hexagonal AlTi4N3 in No. 194 was studied in PBEsol, where its conventional cell volume equals 176.8 Å³, its number of atoms in the cell equals 16 and its volume per atom equals 11.05 Å³. Within PBEsol, monoclinic Mn4Pd2AlBi in No. 8 (remark: not the ground state) is found to have a conventional cell volume of 242.1 Å³ and a number of atoms in the cell of 16. Within r2SCANh, triclinic La8Ta7PO32 in No. 1 is found to have a conventional cell volume (Z = 1) of 641.8 Å³. Ni9Be3Si4 in P4/mmm was studied in r2SCAN, where its conventional cell volume equals 159.4 Å³ and its number of atoms in the cell equals 16. Within WC, orthorhombic MnFe2CoNi8 in No. 47 is found to have a conventional cell volume of 128.5 Å³, a number of atoms in the cell of 12 and a volume per atom of 10.71 Å³. Within LDA, monoclinic Mg5CdSe4S2 in No. 8 is found to have a conventional cell volume (24 atoms) of 598.0 Å³. cubic K2SnCl6 in Fm-3m was studied in PBEsol, where its conventional cell volume (36 atoms) equals 975.7 Å³ and its volume per atom equals 27.10 Å³. tetragonal DyNiCuSi2 in No. 129 was studied in r2SCAN, where its conventional cell volume equals 149.8 Å³ and its number of atoms in the cell equals 10. P4Se3O4 in Amm2 was studied in PBEsol, where its conventional cell volume (Z = 2) equals 415.3 Å³. tetragonal NiAu8 in No. 139 was studied in WC, where its conventional cell volume (Z = 2) equals 300.1 Å³ and its volume per atom equals 16.67 Å³. Within HISS, orthorhombic Ti4CdAu in No. 59 (remark: doubtful: it relaxed to a cell whose proportions differ from the given one's by over 8%) is found to have a conventional cell volume of 207.7 Å³ and a number of formula units Z of 2. Y2FeS5 in P21/c was studied in r2SCAN+rVV10, where its conventional cell volume (Z = 4) equals 624.6 Å³.